First-principles data

* monoclinic La$_2$Ti$_2$O$_7$, H interstitial: hybrid DFT (HSE06) emission width at 300 K (hole capture at charge 0) 0.70 eV
* BiPtS in P2$_1$3: DFT (r2SCAN) volume 21 Å³ per atom